DFT results

We ran r2SCAN+rVV10 with HSE06 band edges on RuAl(110) on a polar orthorhombic hafnia-structured ZrO2(100) substrate and found that its n-type Schottky barrier is 1.65 eV.
When BaLaGe (space group Cmcm) is calculated with DFT (r2SCAN), the highest La NQR frequency is 30.0 MHz, the zz component of the Ge electric-field-gradient tensor in its principal axis system is -7.18 ×10²¹ V/m², the absolute value of the nuclear quadrupole coupling constant of germanium is 34.0 MHz and the highest Ge NQR frequency is 5.56 MHz.
We ran DFT (r2SCAN) on the 193Ir Mössbauer spectrum of IrPt2Zn3 (space group Cmmm, No. 65) and found that its isomer shift (IS) at the Ir site relative to Ir metal is -1.37 mm/s.
When SrMnN2 (space group Cmce, No. 64) is calculated with r2SCAN shifted to the HSE06 gap, the long-wavelength limit of the optical refractive index n∞ is 3.52, the ε_inf is 12.4, the refractive index at a wavelength of 589 nm is 3.28, the long-wavelength refractive-index anisotropy is 1.161, the birefringence (λ = 589 nm) is 1.610 and the direct absorption edge (α = 1 μm⁻¹) is 1.18 eV.
We ran DFT (r2SCAN) on Pd9PtAu2 (space group P4/mmm) and found that its elastic tensor component C11 is 226 GPa, its elastic tensor component C12 is 161 GPa, its elastic tensor component C13 is 165 GPa, its elastic tensor component C33 is 222 GPa, its elastic tensor component C44 is 69.6 GPa and its elastic tensor component C66 is 71.1 GPa.
We ran r2SCAN with spin–orbit coupling on VRhPdCu (space group P4mm, No. 99) and found that its magnetic anisotropy energy density is 1.13 MJ/m³ and its E_MCA is 0.38 meV per magnetic atom.
When Rb8Fe2O7 (space group P2_1/c, No. 14) is calculated with r2SCAN+U shifted to the HSE06 gap, the long-wavelength limit of the optical refractive index n∞ is 1.75, the ε_inf is 3.07, the refractive index at a wavelength of 589 nm is 1.81, the long-wavelength refractive-index anisotropy is 0.022, the birefringence (λ = 589 nm) is 0.029 and the Abbe value is 18.
When Ca3Zr2O7 (space group Cmcm) is calculated with hybrid DFT (HSE06), the ε_inf is 3.76, the index of refraction (n) is 1.94, the birefringence Δn is 0.027, the below-gap reflectance is 0.102 and the high-frequency polarizability α∞ is 18.7 Å³ per formula unit.
We ran DFT (r2SCAN) on A15 V3Ir (space group Pm-3n) (+3% uniaxial strain along [001], other dimensions held) and found that its lowest zone-center optical phonon frequency (negative if imaginary) is 130.6 cm⁻¹.
We ran DFT (r2SCAN) on CrMnPt6 (space group P4/mmm) and found that its largest on-site spin moment (sphere-integrated) is 4.11 μB.
When BaZnAsF (space group P4/nmm) (at 300 K) is calculated with DFT (r2SCAN), the 50% quantile of the κL-weighted phonon frequency distribution is 51 cm⁻¹ and the 90% quantile of the κL-weighted phonon frequency distribution is 109 cm⁻¹.
We ran DFT (r2SCAN) on the point defect Va_Rh (q = 0) in V2RhC (space group P6_3/mmc, No. 194) (Rh-rich growth conditions) and found that its defect formation energy is 3.16 eV.
When ZrTaC2 (space group P4/mmm, No. 123) is calculated with DFT (r2SCAN), the volume per atom is 12.0 Å3/atom.
We ran r2SCAN+rVV10 on C6H4N2O2S (space group P2_1/c, No. 14) and found that its zz component of the S electric-field-gradient tensor in its principal axis system is 21.3 ×10²¹ V/m², its S quadrupolar asymmetry parameter ηQ is 0.53, its absolute value of the nuclear quadrupole coupling constant of sulfur is 35.8 MHz and its highest S NQR frequency is 18.7 MHz.
We ran DFT (r2SCAN) on Sr4TlSn3 (space group Pmm2, No. 25) and found that its small-sphere absorption in water over the 400–700 nm range is 14 μm²/μm³ and its small-sphere absorption in water over the 700–1350 nm range is 5.4 μm²/μm³.
We ran r2SCAN+rVV10 shifted to the HSE06 gap on C30H34 (space group P-1) and found that its calculated offset of the absorption onset above the band gap is 0.03 eV, its direct absorption edge (α = 10 μm⁻¹) is 2.28 eV, its direct absorption coefficient at 589 nm is 0.00 per μm and its ideal solar conversion efficiency of a 0.5 micron thick PV cell without phonon-assisted absorption is 10.1 %.
We ran DFT (r2SCAN) on Ti5Ag (space group Cmmm) and found that its density of states at the Fermi level is 0.70 per eV per atom.
We ran r2SCAN with spin–orbit coupling on LiRhSe2 (space group P-3m1, No. 164) and found that its electronic band gap at the r2SCAN+SOC level is 0.75 eV.
We ran r2SCAN+D3 on amorphous Ga–Ge–S (15 at.% Ga, 17 at.% Ge and 68 at.% S) (remark: a learned potential made the glass) and found that its formation energy per atom is -0.360 eV/atom.
When In2HfF6 (space group P-3m1, No. 164) is calculated with r2SCAN shifted to the HSE06 gap, the calculated offset of the absorption onset above the band gap is 1.18 eV, the direct absorption edge (α = 10 μm⁻¹) is 2.92 eV, the direct absorption coefficient at 589 nm is 0.00 per μm and the ideal solar conversion efficiency of a 0.5 micron thick PV cell without phonon-assisted absorption is 3.6 %.
When LiAg2PO4 (space group I-4, No. 82) is calculated with DFT (r2SCAN), the zz component of the Li electric-field-gradient tensor in its principal axis system is -0.048 ×10²¹ V/m², the Li quadrupolar asymmetry parameter ηQ is 0.00, the absolute value of the nuclear quadrupole coupling constant of lithium is 0.046 MHz, the highest Li NQR frequency is 0.023 MHz, the zz component of the P electric-field-gradient tensor in its principal axis system is 0.01 ×10²¹ V/m² and the P quadrupolar asymmetry parameter ηQ is 0.00.
We ran DFT-PBEsol on D022 TaPt3 (space group I4/mmm, No. 139) and found that its lowest zone-center optical phonon frequency (negative if imaginary) is 117.3 cm⁻¹, its phonon-limited in-plane resistivity ρab at 300 K is 14.41 μΩ·cm, its c-axis ρe-ph at 300 K is 9.691 μΩ·cm, its electron-phonon interaction constant lambda is 0.226 and its electronic mean free path at T = 300 K is 12.39 nm.
When the CaMg2N2(0001)/CaAgAs(0001) interface is calculated with r2SCAN+rVV10, the work of separation (WoS) is 0.72 J m⁻², the closest atomic contact across the interface is 2.43 Å and the interface dipole barrier is -0.30 eV.
We ran r2SCAN+rVV10 with HSE06 band edges on the point defect Va_Ca in ordered Sr0.5Ca0.5Se (space group P4/nmm, No. 129) and found that its ZPL energy for electron capture by the -1 charge state is 1.96 eV, its Franck–Condon shift for electron capture at charge -1 is 0.61 eV, its average phonon energy for electron capture in charge state -1 is 21 meV, its HR factor S, lower limit (e⁻ capture, charge state -1) is 29.3, its classical electron capture barrier ΔEb (initial charge -1) is 0.76 eV and its free-to-bound emission peak (radiative electron capture, initial q = -1) is 1.35 eV.
When C12H14N2O (space group P2_1, No. 4) is calculated with r2SCAN+rVV10, the CBM effective mass is 4.10 m_0.
We ran Boltzmann equation in r2SCAN on Cu2HgSiS4 (space group Pmn2_1, No. 31) and found that its r2SCAN BTE coherent share of κ_lat at 300 K is 9.87 %, its κL,max/κL,min at 300 K (r2SCAN, BTE) is 1.44, its lowest principal lattice thermal conductivity at 300 K from the phonon Boltzmann equation with r2SCAN force constants is 1.18 W m-1 K-1, its ⟨Γ/ω⟩ (phonon BTE, r2SCAN, 300 K) is 4.07 % and its directionally averaged lattice contribution to the thermal conductivity at 300 K (DFT, r2SCAN) is 1.48 W m-1 K-1.
We ran r2SCAN+U+rVV10 on YCrCl6 (space group C2, No. 5) and found that its effective mass of holes at an angle of 6° to [101] is 1.8 m_0, its effective mass of holes at an angle of 4° to [10−1] is 4.3 m_0 and its hole mass along the b-axis is 21 m_0.
When CuIn5S8 (space group C2, No. 5) is calculated with DFT (r2SCAN), the zz component of the Cu electric-field-gradient tensor in its principal axis system is 0.91 ×10²¹ V/m², the Cu quadrupolar asymmetry parameter ηQ is 0.47, the absolute value of the nuclear quadrupole coupling constant of copper is 4.86 MHz and the highest Cu NQR frequency is 2.52 MHz.
When amorphous hafnium yttrium oxide (Y/(Hf+Y) = 0.06) is calculated with r2SCAN+rVV10 (remark: a learned potential made the glass; this method failed its lab check; its conductivities tend to be low), the AF thermal conductivity at 100 K is 0.411 W m-1 K-1, the AF thermal conductivity at 150 K is 0.567 W m-1 K-1, the AF thermal conductivity at 200 K is 0.687 W m-1 K-1, the AF thermal conductivity at 250 K is 0.776 W m-1 K-1, the AF thermal conductivity at 400 K is 0.918 W m-1 K-1 and the AF thermal conductivity at 500 K is 0.963 W m-1 K-1.
We ran r2SCAN+DMFT at 600 K with a fixed double counting on HfVPt6 (space group Fm-3m, No. 225) (double counting: fixed, bands: r2scan, kelvin: 600) and found that its spectral weight on magnetic ions normalised to the total at the poorer edge of the DMFT energy gap, assigned 0 if there is no gap or a broad band sets it is 0.00 %.
When Cs3RbK2Bi2 (space group P3m1, No. 156) is calculated with r2SCAN+rVV10, the F_vib(50 K) is 7 meV atom⁻¹, the F_vib(100 K) is -6 meV atom⁻¹, the F_vib(200 K) is -50 meV atom⁻¹, the F_vib(298 K) is -106 meV atom⁻¹, the F_vib(600 K) is -322 meV atom⁻¹ and the F_vib(1000 K) is -669 meV atom⁻¹.
We ran r2SCAN+DMFT at 600 K on Ti3SiN2 (space group P63/mmc) and found that its spectral weight on magnetic ions normalised to the total at the poorer edge of the DMFT energy gap, assigned 0 if there is no gap or a broad band sets it is 0.00 %.